Simulation summary

Crystal, Space group, Functional, Result
TlBa4SbO8, Cmmm, r2SCAN, energy above hull 0.0 meV/atom; cohesive energy 4.90 eV/atom; density 6.92 g/cm³; formation energy with spin-orbit coupling -2.360 eV/atom
V3O5F, "Pm, no. 6", r²SCAN+U, energy above hull 18 meV/atom; density 4.56 g/cm³
Li2UBr6, "C2/m, no. 12", r²SCAN+U, energy above hull 22 meV/atom; density 4.47 g/cm³
FeZrBr6, C2/c, r²SCAN+U+rVV10, energy above hull 0.0 meV/atom; density 4.43 g/cm³
TlYSiS4, "P21/m, no. 11", r²SCAN+rVV10, energy above hull 5 meV/atom; cohesive energy 4.76 eV/atom; density 4.44 g/cm³; formation energy with spin-orbit coupling -1.336 eV/atom
Ca2GeTe3, Immm, r²SCAN+rVV10, energy above hull 71 meV/atom; cohesive energy 3.90 eV/atom; density 4.89 g/cm³; formation energy with spin-orbit coupling -1.228 eV/atom
FrLuF4, "C2/c, no. 15", r2SCAN, energy above hull 72 meV/atom; density 5.92 g/cm³; formation energy with spin-orbit coupling -3.825 eV/atom
perovskite NaOsO3, -, r2SCAN, energy above hull 7 meV/atom; cohesive energy 4.98 eV/atom; density 8.03 g/cm³; formation energy with spin-orbit coupling -1.444 eV/atom
Ni2TiO4, "Fd-3m, no. 227", r²SCAN+U, energy above hull 3 meV/atom; density 5.23 g/cm³
Ba2Zn2Sb2O, "P63/mmc, no. 194", r²SCAN+rVV10, energy above hull 0.0 meV/atom; cohesive energy 3.68 eV/atom; density 6.06 g/cm³; formation energy with spin-orbit coupling -1.354 eV/atom
Cs2RbSr2Cl7, I4/mmm, r²SCAN+rVV10, energy above hull 61 meV/atom; cohesive energy 3.87 eV/atom; density 2.92 g/cm³
Rb2LiAl3H12, "R-3m, no. 166", r2SCAN, energy above hull 1 meV/atom; cohesive energy 2.59 eV/atom; density 2.17 g/cm³
C21H14N4, "P-1, no. 2", r²SCAN+rVV10, energy above hull 359 meV/atom; cohesive energy 5.29 eV/atom; density 1.29 g/cm³
NaAgAu2Br6, "P1, no. 1", r²SCAN+rVV10, energy above hull 71 meV/atom; cohesive energy 2.58 eV/atom; density 5.82 g/cm³; formation energy with spin-orbit coupling -0.486 eV/atom
AgPt(SO4)2, "C2/m, no. 12", r2SCAN, energy above hull 22 meV/atom; cohesive energy 4.10 eV/atom; density 5.21 g/cm³; formation energy with spin-orbit coupling -1.002 eV/atom
ThNiSn, F-43m, r2SCAN, energy above hull 0.0 meV/atom; cohesive energy 5.35 eV/atom; density 9.63 g/cm³; formation energy with spin-orbit coupling -0.739 eV/atom